1. TiAl(110) (P4/mmm) covered by CuTe(001) (Pmmn): r²SCAN+rVV10 work of separation W_sep 1.49 J/m^2, shortest distance across the interface 2.72 Å, contact potential difference 0.551 eV